Computed values

* I₆K₂ScTl (R3, No. 146): DFT (r2SCAN) volume of the unit cell (hexagonal axes, Z = 3) 1358 Å³
* C₂Cl₄Lu₃Sc (Pm, No. 6): SevenNet-l3i5+D3(BJ) (machine-learned potential) cell volume (Z = 1) 197.3 Å³